Simulation summary

Task: estimate the DFT (r2SCAN) result for DyCu(TeO3)2Cl (space group P2_1/c, no. 14).
Answer: effective electron mass at 2° to the a direction 33 m0

Q: What does DFT (r2SCAN) give for Ba6Au3Sb (space group P2_1/m, no. 11)?
A: The V/N is 42.5 Å^3/atom.

Task: estimate the DFT (r2SCAN) result for Li3PaS4 (space group P2/c, no. 13).
Answer: effective mass of electrons 18.00 m0

Q: What does LAK give for TaMoAsP (space group Imm2, no. 44)?
A: The N(E) within ~0.2 eV of EF is 0.333 states/eV per atom and the mean carrier speed at the Fermi energy is 5.283 10⁵ m/s.

Task: estimate the r2SCAN+rVV10 result for HgCd4Po5 (space group R3m, no. 160).
Answer: interband contribution to ε2 at 0.5 eV 4.6, interband contribution to ε2 at 0.75 eV 3.6, interband contribution to ε2 at 1 eV 3.3, interband contribution to ε2 at 1.25 eV 4.4, interband contribution to ε2 at 1.5 eV 4.8 and interband contribution to ε2 at 2 eV 11

Q: What does HSE06+BSE give for orthorhombic SZO (space group Pnma, no. 62) ([010], [100] shear strain component = +6.75%)?
A: The n at 589 nm including e–h interaction is 2.169.

Q: What does DFT (r2SCAN) give for Sr2Au3ZnSn4 (space group P-4m2)?
A: The abs. cross section per particle volume (small sphere in water, 400–700 nm) is 16 μm²/μm³ and the abs. cross section per particle volume (small sphere in water, 700–1350 nm) is 8.2 μm²/μm³.

Task: estimate the r2SCAN+U result for CeNiF6 (space group Fm-3m, no. 225).
Answer: magnetisation μ0M 0.16 T

As measured, Bi2MoO6 (Pca21) has a band gap of 2.7 eV (direct, approximate).
Q: What does DFT (r2SCAN) give for koechlinite (Bi2MoO6)?
A: The calculated E_gap is 2.39 eV.

Q: What does DFT (r2SCAN) give for Cu3Sn4 (space group R-3m)?
A: The reflectance at a wavelength of 450 nm is 75 %, the reflectance at a wavelength of 550 nm is 79 %, the reflectance at a wavelength of 633 nm is 78 % and the reflectance at a wavelength of 650 nm is 78 %.

Q: What does r2SCAN+rVV10 give for tetragonal Cs2HgO2(001) deposited on tetragonal BaTiO3(100)?
A: The interface separation energy is 0.656 J m⁻², the shortest interatomic distance across the interface is 1.82 angstrom and the interface dipole is -2.56 eV.

Task: estimate the r2SCAN+rVV10 shifted to the HSE06 gap result for C27H24FeN2 (space group P1).
Answer: refractive index at 589 nm at 13° to the c axis 1.76, real part of the refractive index at 589 nm with the electric field 27° off the b axis 1.91 and refractive index at 589 nm for light polarized at 21° to a 1.97